Computed values

[LDA] PbIrTe4 (space group P2/m): Debye temperature (elastic) = 196.6 K
[HSE06] CoK6S4 (space group P6_3mc): computed band gap Eg = 2.9 eV
[r2SCAN+U] NpIn2Br4Cl2 (space group C2/m): formation energy per atom = -1.4 eV atom⁻¹
[r2SCAN+rVV10] Ta2CTe2 (space group P-3m1): 5d-projected electron count per Ta site in the occupied bands = 3.9, mean energy of the filled tantalum 5d states measured from the Fermi level = -3.71 eV, 2p-projected electron count per C site in the occupied bands = 3.3, mean energy of the filled carbon 2p states measured from the Fermi level = -4.91 eV, 5s-projected electron count per Te site in the occupied bands = 1.8, mean energy of the filled tellurium 5s states measured from the Fermi level = -11.64 eV
[r2SCAN+U+rVV10] CrS2O8Cl (space group C2/m): total magnetic moment per atom = 0.1 μB/atom
[r2SCAN+rVV10] Rb2(OH)Br (space group P21/m): mh* along b = 6.0 m₀, hole effective mass along [001] = 42 m₀
[r2SCAN+rVV10] C11H18INO (space group P-1): energy above the ground-state hull = 127 meV/atom, cohesive energy per atom = 4.44 eV atom⁻¹, crystal density = 1.75 g/cc, SOC-corrected formation energy = -0.187 eV atom⁻¹
[r2SCAN+rVV10] C15H12N2O2 (space group P2_1): mh* (∥ a) = 4.9 m₀, mh* along b = 46 m₀
[r2SCAN+rVV10 shifted to the HSE06 gap] Am2AtBr3 (space group P6_3mc): computed E_onset − Eg = 0.09 eV, direct optical absorption onset E_onset at 10 μm⁻¹ = 2.19 eV, absorption coefficient at 589 nm from direct transitions = 7.4 per μm, photovoltaic efficiency limit of a 0.5 μm film from direct optical transitions = 22.7 %
[r2SCAN+rVV10+SOC] PbGeTeO6 (space group P312), S_Te, 1 in 6: computed widest gap in the density of states around EF = 2.593 eV, computed energy gap between occupied and unoccupied states = 2.593 eV
[HISS] Ti3HfGe2Si6 (space group C2): density of states within about 0.4 eV of the Fermi energy = 0.259 states/eV per atom
[r2SCAN+rVV10] SnRaK2Te4 (space group I-42m): VB1–VB2 splitting = 0.20 eV
[r²SCAN] VHf2Si2 (space group P4/mbm): average energy of a set of vacancies = 2.69 eV
[r2SCAN with HSE06 band edges] BiZnO3 (space group R3), F on O's site, site 9b at 0.03 0.62 0.05, in equilibrium with the phases into which the crystal would decompose (remark: further charges may be stable): defect formation enthalpy with the Fermi energy at midgap = 0.27 eV
[r2SCAN+D3(BJ)-ATM] Sn2TiSc3N2 (space group P3m1), -0.8% biaxial strain in the (0001) plane: cell volume per atom = 16 A^3/atom
[PBEsol] BiZnMgK3O6 (space group C2): Debye temperature (elastic) = 415.3 K
[SevenNet-l3i5 (machine-learned potential)] Ca3SeSi3 (space group Cmmm): cell volume per atom = 31 A^3/atom
[HSE06] skutterudite Co2Ge3S3(10-11) slab (space group R-3), terminated by Ge2S2 over GeS2, from the bulk band edges: surface ionisation energy = 5.0 eV
[r²SCAN] tetragonal NaTaO3 (space group P4/mbm): me* (DOS) = 1.5 m₀, effective DOS Nc (T = 300 K) = 4.5e+19 per cm³, splitting between the lowest and second-lowest conduction bands = 0.00 eV, hole mass = 1.9 m₀, hole density-of-states effective mass = 4.9 m₀, valence-band effective DOS at 300 K = 2.7e+20 per cm³
[r2SCAN+U] CrAlGaF6 (space group C2): paramagnetic Curie–Weiss temperature = 0.42 K
[r²SCAN] ZrHfCa2O6 (space group P2_1/c) (remark: without LO-TO splitting): ω_max(Γ) = 782 cm^-1
[OFR2] dicobalt silicide (Co2Si) (space group Pnma): total magnetic moment per atom = 0.3 μB/atom
[r²SCAN] AlZn4Sr2Si3(001) slab (space group P-4m2), terminated by half a layer of Sr over Si and, on the other side, terminated by half a layer of Sr over Zn: surface energy γ̄ (mean of top and bottom surfaces) = 1.30 J/m^2, average isotropic surface stress (positive = tensile) = 1.2 N/m
[r2SCAN+U] V3CoO8 (space group Iba2): computed band gap Eg = 1.7 eV
[r2SCAN+rVV10] InCaKCl4 (space group I4mm): magnitude of the Ca quadrupole coupling constant = 0.539 MHz, highest Ca NQR frequency = 0.116 MHz, In-site Vzz = -11.2 ×10²¹ V/m², EFG asymmetry (In) = 0.00, magnitude of the In quadrupole coupling constant = 208 MHz, highest In NQR frequency = 34.7 MHz
[r2SCAN with HSE06 band edges] V2ZrCaO8 (space group I-4m2), Vac_Zr (remark: further charges may be stable): transition level ε(2+/+) measured from the VBM = 0.61 eV, transition level ε(2+/+) measured down from the CBM = 3.37 eV, transition level ε(+/0) measured from the VBM = 1.11 eV, transition level ε(+/0) measured down from the CBM = 2.87 eV, transition level ε(0/−) measured from the VBM = 1.47 eV, transition level ε(0/−) measured down from the CBM = 2.51 eV
[HSE06 + SOC] Sc2Rh5SiB2 (space group P4/mbm), electrons: thermopower S with 1e+18 carriers/cm³ at 600 K = -18 μV K⁻¹, thermopower S with 1e+19 carriers/cm³ at 600 K = -18 μV K⁻¹, thermopower S with 1e+20 carriers/cm³ at 600 K = -17 μV K⁻¹, thermopower S with 1e+21 carriers/cm³ at 600 K = -11 μV K⁻¹
[r²SCAN] Er3Os (space group Pnma), 189Os Mössbauer spectrum: δ(Os) relative to the ¹⁸⁹Ir source = -2.32 mm/s
[r2SCAN+U+rVV10] FeAl2Cl8 (space group C2/m): Néel point = 1.3 K, mean-field ordering temperature = 1.8 K, paramagnetic Curie–Weiss temperature = -1.9 K, width of the magnon spectrum = 0.24 meV, max. magnon speed = 0.17 km/s, magnon velocity (minimum) = 0.10 km/s
[r2SCAN+rVV10] BH3Se (space group Pmc2_1): minimum B–H interatomic distance = 1.20 Å, minimum H–Se interatomic distance = 1.47 Å
[r²SCAN] Ta3W13 (space group Amm2): average QTAIM charge of Ta = 0.70 e, average QTAIM charge of W = -0.16 e
[r2SCAN+rVV10 with HSE06 band edges] chalcopyrite copper aluminum telluride, Eu_Cu, in the growth that favours it most (remark: further charges may be stable): defect formation enthalpy with the Fermi energy at midgap = 2.66 eV